Compound  Symmetry  Functional  Estimated depth of the Ce³⁺ 5d level below the conduction band edge [eV]
Ba2Mg2(PO4)2(SeO3)  #14  r²SCAN+U, at the ground state's structure  0.93